Ca$_{2}$MgBi$_{2}$ (Cmc2$_{1}$) by r²SCAN+rVV10 => VB1–VB2 splitting 0.13 eV
1L WSi$_{2}$N$_{4}$ supported on 1T-TaSe$_{2}$ by r²SCAN+rVV10 => work of separation without relaxation 0.307 J m⁻², out-of-plane spacing between the 2D layer and the electrode 3.347 Å, contact work function 4.824 eV
kesterite Cu$_{2}$ZnGeTe$_{4}$, -1% [100] uniaxial strain by SevenNet-l3i5 (machine-learned potential) => frequency of the lowest Γ-point optical mode (negative values denote imaginary frequencies) 50.86 cm^-1
Zn6S5Te (Cm), +1% uniaxial strain along [010] by HSE06 => frequency of the lowest Γ-point optical mode (negative values denote imaginary frequencies) 50.33 cm^-1
PaPt$_{5}$ (F$\bar{4}$3m) by r2SCAN (remark: metallic, and in good metals electrons carry most of the heat) => bulk modulus divided by modulus of rigidity 2.57, speed of sound (longitudinal) 4.35 km/s, shear-wave speed c$_{s}$ 2.20 km/s, mean sound speed 2.47 km/s, Θ$_{D}$ 284 K, κ$_{L}$,min 0.73 W m⁻¹ K⁻¹
Sr$_{2}$NiPd$_{4}$As$_{3}$ (P$\bar{4}$m2) by r2SCAN => largest spin magnetic moment in an atom-centered sphere 0.84 μ_B
MgVO$_{3}$ (Cmcm), neutral oxygen vacancy, O-rich chemical potential, lattice site 4c, frac. coords. [0, 0.27, 0.25] by r²SCAN+U => formation enthalpy 5.84 eV
BiSb$_{3}$Se$_{4}$Te$_{2}$ (Cm), two-dimensional crystal, 2L by HSE03 (remark: doubtful) => CBM depth below vacuum 4.60 eV
Ba2BiSb2 (Immm) by PBEsol + SOC => high-energy cut-off of the phonon spectrum 16 meV
Ba4Bi2O9 (P-1), electrons by HSE06 + SOC => maximum S²σ/τ at 300 K 3.5 ×10¹⁰ W/(m K² s), maximum S²σ/τ at 600 K 8.5 ×10¹⁰ W/(m K² s), maximum S²σ/τ at 900 K 12 ×10¹⁰ W/(m K² s)
AlB$_{4}$P$_{3}$As$_{2}$ (R3m), at a pressure of 1.5 GPa by LDA => calculated band-gap energy 0.00 eV
Bi$_{3}$InSe$_{6}$ (R3m) by GFN1-xTB (tight binding) => frequency of the lowest Γ-point optical mode (negative values denote imaginary frequencies) 12.60 cm^-1
LaYSi$_{3}$ (Cmcm) by r2SCAN => absorptive part of the interband relative permittivity at 3 eV 11, absorptive part of the interband relative permittivity at 5 eV 8.9
MgGeP2 (I-42d), Ge vacancy, in the growth that favours it most by r²SCAN with HSE06 band edges (remark: further charges may be stable) => defect formation energy at mid-gap 2.11 eV
Sn$_{2}$Cd$_{3}$Se$_{2}$Te$_{3}$ (Imm2), in the Sn$_{2}$Ge$_{3}$Se$_{2}$Te$_{3}$ lattice by r2SCAN => calculated band-gap energy 0.00 eV
Co$_{2}$FeAl(111) [Fm$\bar{3}$m] with a NbAs(001) [I4$_{1}$md] overlayer by r²SCAN+rVV10 => shortest distance across the interface 2.38 Å
zinc-blende InP (F-43m), interstitial Al by r²SCAN+rVV10 with HSE06 band edges => FWHM at 300 K of the luminescence from hole capture by a centre of charge +2 0.24 eV
Cs$_{2}$H$_{2}$TeSe (P1) by PBEsol => average volume per atom 35.3 Å3/atom
Be$_{2}$CdZn$_{2}$Te$_{5}$ (I$\bar{4}$m2) by r²SCAN+D4 => enthalpy of formation -0.48 eV atom⁻¹
Be$_{2}$TeS (I$\bar{4}$2d), nitrogen substitutional on tellurium by HSE06 => acceptor ionization energy (0/1-) 0.13 eV, (0/1-) defect level below the bottom of the conduction band 2.86 eV
BaGe (Cmcm) by r²SCAN+rVV10 => B$_{0}$ 35 GPa
WCo$_{3}$ (I4/mmm) by r2SCAN => ħω_p 4.49 eV, Fermi velocity v$_{F}$ (rms) 3.95 ×10⁵ m/s, ρ·λ 10.5 ×10⁻¹⁶ Ω m², plasma frequency along the direction where it is lowest 4.33 eV, highest plasma frequency ω$_{p}$ in any direction 4.77 eV, resistivity–mean free path product along the best axis 9.02 ×10⁻¹⁶ Ω m²
Np$_{6}$PuO$_{12}$ (P$\bar{1}$) by r²SCAN+U => local magnetic moment on Pu 4.33 μ_B
PdPtTeO$_{6}$ (P$\bar{3}$1c) by HSE06 => calculated minimum direct band gap 2.66 eV
Er2Al (Pnma) by r2SCAN => shear modulus G 35 GPa, Young's modulus of elasticity 88 GPa
SrLa$_{2}$Mg$_{3}$ (P4/mmm) by r2SCAN => enthalpy of formation -0.09 eV atom⁻¹
Y$_{8}$Bi$_{3}$Sb$_{3}$ (C2) by r²SCAN+rVV10 => net magnetization 0.40 μB/atom
SrRhPtGe2 (I-4m2) by r2SCAN => total DOS at the Fermi energy calculated with SOC 0.66 per eV per atom
Y2RuB6 (Pbam) by r2SCAN => Bader volume averaged over Y sites 12.5 Å3, Bader volume averaged over Ru sites 15.0 Å3, Bader volume averaged over B sites 9.4 Å3
amorphous Si81Al19 oxynitride with 48% N by r²SCAN+rVV10 (remark: a learned potential made the glass) => k$_{min}$(300 K) in the Cahill-Pohl model 1.4 W m⁻¹ K⁻¹, Cahill–Pohl κ$_{min}$(T → ∞) 2.0 W m⁻¹ K⁻¹, longitudinal sound velocity 8.41 km/s, transverse acoustic velocity 4.88 km/s
SrNb$_{2}$O$_{6}$ (P2$_{1}$/c) by r2SCAN => mean Sr on-site force constant 112 N/m, mean Nb on-site force constant 501 N/m, mean O on-site force constant 213 N/m
BaPdAsO$_{6}$ (P312) by r2SCAN => mean Pd spin magnetic moment including the spin polarization it induces 0.99 μ_B